| crystal | space group | system | functional | surface energy [J/m²] |
|---|---|---|---|---|
| PrAg2Si2 | I4/mmm, #139 | (101) slab | r2SCAN meta-GGA | 1.32 |